Calculated properties

formula  space group  method  result
Sn1 Ta1 Ti2  Fm3̄m, cubic  r²SCAN  unit cell volume 283.1 Å³; number of atoms in the cell 16
Al1 Mn3 V2  P3̄m1, trigonal  LDA  cell volume 67.68 Å³; number of atoms in the cell 6